First-principles data

trigonal CsKNaSb (space group P3̄m1); r²SCAN+rVV10 shifted to the HSE06 gap; theoretical absorption onset relative to the band gap: 0.23 eV; absorption threshold for vertical transitions at α = 10 μm⁻¹: 1.93 eV; α_dir(589 nm): 26 per μm; ideal solar cell efficiency for a 0.5 μm thick absorber with direct absorption only: 25.1 %
monoclinic La₃Pt₄Al₂ (space group C2/m); r2SCAN; E_f: -1.17 eV atom⁻¹